formula; symmetry; method; inversion energy by G0W0 (negative if inverted) [eV]; margin of the class by G0W0 [eV]
CaSnTe₂; R3̄m; G0W0@HSE06 with spin-orbit coupling; 1.58; 1.58